First-principles data

When Zn2PdBa [R3m] is calculated with DFT (r2SCAN), the ΔE_hull is 6 meV atom⁻¹, the cohesive energy Ec is 2.73 eV atom⁻¹, the N(EF) is 0.59 per eV per atom, the bare linear specific-heat coefficient γb is 5.56 mJ/(mol K²) and the density ρ is 6.39 g/cm3.

We ran PBEsol+DMFT on MoHfSi2C4 [P3m1] (+1% isotropic strain within the (0001) plane) and found that its coefficient of the T-linear term in the electronic heat capacity is 7.192 mJ/(mol K²).

We ran r²SCAN+rVV10 on a-Al0.45B0.39Si0.16O0.694N0.591 (remark: a learned potential made the glass) and found that its phonon entropy at room temperature is 1.37 k_B per atom and its zero-point energy (ZPE) is 112 meV atom⁻¹.

We ran DFT (r2SCAN) on Cr2Rh3Ir3 [Pm] and found that its ΔE_hull is 33 meV atom⁻¹, its cohesive energy Ec is 5.75 eV atom⁻¹, its N(EF) is 0.90 per eV per atom, its bare linear specific-heat coefficient γb is 16.96 mJ/(mol K²), its density ρ is 15.1 g/cm3 and its SOC-corrected formation energy is -0.173 eV atom⁻¹.